Simulation summary

With DFT-LDA, we obtain for BaCdF4 (space group P4/mmm) (remark: doubtful: the cell and its end members may not have kept one structure) a formation energy referenced to the Fm-3m phases of CdF2 and BaF2 of 78.74 meV/atom.